First-principles data

* Ta3VCr7Al (P3m1): r²SCAN total spin moment 0.00 μB per formula unit
* MgRhP (Pnma): r2SCAN+rVV10 total spin moment 0.00 μB per formula unit
* CoZn2TeO6 (#146): r2SCAN+U total spin moment 0.00 μB per formula unit
* FeMo4 (#87): BLYP (remark: another spin order may be lower) total spin moment 2.35 μB per formula unit
* IrAlGa2O6 (#11): HSE06 total spin moment 0.00 μB per formula unit
* PdNi (#129): r²SCAN total spin moment 1.0 μB per formula unit
* Nb5CuLi4O10 (#187): r2SCAN+U total spin moment 0.00 μB per formula unit
* Hg4MgO5 (#119): r2SCAN+rVV10 total spin moment 0.00 μB per formula unit
* TcVCl6 (#163): r2SCAN+U+rVV10 total spin moment 0.00 μB per formula unit
* ULa2Na3Te6 (#12): r2SCAN+rVV10 total spin moment 0.00 μB per formula unit
* MnTiSc2 (#225): r²SCAN total spin moment 0.4 μB per formula unit
* Cu4InCo (#6): r²SCAN (remark: another spin order may be lower) total spin moment 1.73 μB per formula unit
* AlPtNi (#164): r²SCAN total spin moment 0.00 μB per formula unit
* Cu2MoSe4 (I-42m): r²SCAN total spin moment 0.00 μB per formula unit
* Hg2BOF3 (#6): r2SCAN+rVV10 total spin moment 0.00 μB per formula unit
* V3Pd6ZnCd2 (Cmmm): PBEsol total spin moment 0.01 μB per formula unit